Simulation summary

We ran r²SCAN on HoKP$_{4}$O$_{12}$ (C2/c) and found that its vibrational entropy (50 K) is 29 J/(mol K), its vibrational entropy (100 K) is 88 J/(mol K), its vibrational entropy (200 K) is 209 J/(mol K), its vibrational entropy (298 K) is 311 J/(mol K), its vibrational entropy (600 K) is 549 J/(mol K) and its vibrational entropy (1000 K) is 754 J/(mol K). We ran r²SCAN on NbSr$_{2}$N$_{3}$ (C2/c) and found that its vibrational entropy (50 K) is 13.2 J/(mol K), its vibrational entropy (100 K) is 45.6 J/(mol K), its vibrational entropy (200 K) is 105.0 J/(mol K), its vibrational entropy (298 K) is 150.0 J/(mol K), its vibrational entropy (600 K) is 242.4 J/(mol K) and its vibrational entropy (1000 K) is 315.6 J/(mol K). When MnAg$_{6}$F$_{12}$ (R-3) is calculated with r2SCAN+U, the vibrational entropy (50 K) is 108 J/(mol K), the vibrational entropy (100 K) is 258 J/(mol K), the vibrational entropy (200 K) is 488 J/(mol K), the vibrational entropy (298 K) is 652 J/(mol K), the vibrational entropy (600 K) is 965 J/(mol K) and the vibrational entropy (1000 K) is 1203 J/(mol K). When SrTe$_{2}$ (I4/mcm) is calculated with r2SCAN+rVV10, the vibrational entropy (50 K) is 27.0 J/(mol K), the vibrational entropy (100 K) is 64.2 J/(mol K), the vibrational entropy (200 K) is 111.3 J/(mol K), the vibrational entropy (298 K) is 140.4 J/(mol K), the vibrational entropy (600 K) is 192.0 J/(mol K) and the vibrational entropy (1000 K) is 230.1 J/(mol K). When CuGeO$_{3}$ (P2$_{1}$/c) is calculated with r²SCAN, the vibrational entropy (50 K) is 4.0 J/(mol K), the vibrational entropy (100 K) is 19.0 J/(mol K), the vibrational entropy (200 K) is 55.0 J/(mol K), the vibrational entropy (298 K) is 87.5 J/(mol K), the vibrational entropy (600 K) is 160.5 J/(mol K) and the vibrational entropy (1000 K) is 220.5 J/(mol K). When KNaGeO3 (Pna21) is calculated with r²SCAN, the vibrational entropy (50 K) is 12.0 J/(mol K), the vibrational entropy (100 K) is 43.2 J/(mol K), the vibrational entropy (200 K) is 100.8 J/(mol K), the vibrational entropy (298 K) is 145.2 J/(mol K), the vibrational entropy (600 K) is 237.0 J/(mol K) and the vibrational entropy (1000 K) is 310.2 J/(mol K). When MnP-type NiGe is calculated with r²SCAN, the vibrational entropy (50 K) is 3.8 J/(mol K), the vibrational entropy (100 K) is 17.0 J/(mol K), the vibrational entropy (200 K) is 42.4 J/(mol K), the vibrational entropy (298 K) is 60.4 J/(mol K), the vibrational entropy (600 K) is 93.8 J/(mol K) and the vibrational entropy (1000 K) is 119.0 J/(mol K). We ran r²SCAN on ordered CoGa$_{0.2}$Al$_{0.8}$ (P4/mmm) and found that its vibrational entropy (50 K) is 1.2 J/(mol K), its vibrational entropy (100 K) is 8.2 J/(mol K), its vibrational entropy (200 K) is 27.8 J/(mol K), its vibrational entropy (298 K) is 43.8 J/(mol K), its vibrational entropy (600 K) is 76.2 J/(mol K) and its vibrational entropy (1000 K) is 101.0 J/(mol K).